[PET-OMAD-S (machine-learned potential)] Sc2PAs in R-3m, no. 166: lowest zone-center optical phonon frequency (negative if imaginary) = 196.1 cm⁻¹, mean coefficient of linear thermal expansion at T = 300 K = 9.273 ppm/K, in-plane (⊥ c) coefficient of linear thermal expansion at 300 K = 10.25 ppm/K, CTE ∥ c at 300 K = 7.318 ppm/K, Grüneisen parameter at 300 K = 1.256, isobaric heat capacity at 300 K = 91.68 J/(mol K)
[r²SCAN+rVV10] UCePo4 in Imm2, no. 44: cohesive energy = 4.32 eV atom⁻¹, electronic DOS g(E_F) = 0.61 per eV per atom, Sommerfeld constant without mass enhancement = 8.58 mJ/(mol K²), density = 9.67 g/cm³, ΔE_f with SOC = -0.859 eV atom⁻¹
[r²SCAN+rVV10] CuPb2Rb3Cl9 in P-3m1, no. 164: energy above hull (E_hull) = 69 meV per atom, cohesive energy = 3.27 eV atom⁻¹, electronic DOS g(E_F) = 0.13 per eV per atom, Sommerfeld constant without mass enhancement = 4.5 mJ/(mol K²), density = 3.91 g/cm³, ΔE_f with SOC = -1.589 eV atom⁻¹
[r2SCAN meta-GGA] InIrRhSc in F-43m, no. 216: energy above hull (E_hull) = 0.0 meV per atom, cohesive energy = 5.58 eV atom⁻¹, electronic DOS g(E_F) = 0.21 per eV per atom, Sommerfeld constant without mass enhancement = 1.92 mJ/(mol K²), density = 11.49 g/cm³, ΔE_f with SOC = -0.823 eV atom⁻¹
[r2SCAN meta-GGA] Pd2Ni2ZrHf2As4 in Pm, no. 6: energy above hull (E_hull) = 10 meV per atom, cohesive energy = 5.16 eV atom⁻¹, electronic DOS g(E_F) = 0.11 per eV per atom, Sommerfeld constant without mass enhancement = 2.9 mJ/(mol K²), density = 9.59 g/cm³, ΔE_f with SOC = -0.848 eV atom⁻¹
[r2SCAN meta-GGA] Sn3Ti5Hf in P63/mcm, no. 193: energy above hull (E_hull) = 30 meV per atom, cohesive energy = 4.77 eV atom⁻¹, electronic DOS g(E_F) = 0.10 per eV per atom, Sommerfeld constant without mass enhancement = 2.16 mJ/(mol K²), density = 7.61 g/cm³, ΔE_f with SOC = -0.376 eV atom⁻¹
[r2SCAN meta-GGA] amorphous FeB (atomic ratio Fe:B = 84:16) (remark: a learned potential made the glass): phonon entropy at 300 K = 3.10 k_B per atom, zero-point energy (ZPE) = 46.4 meV per atom
[r²SCAN, harmonic] Sm2GeO5 in P21/c: r2SCAN ratio of the top to the bottom of the first phonon gap (1 if gapless) = 1.24, ZPVE (r²SCAN) = 63.6 meV per atom, r²SCAN-calculated S_vib at 298 K = 172.8 J/(mol K)